First-principles data

Crystal  Space group  Theory  TO phonon at Γ [cm⁻¹]  experimental value
cadmium oxide (CdO)  #225  vdW-DF2  210  zone-centre TO phonon = 32.5 meV, or 262 cm⁻¹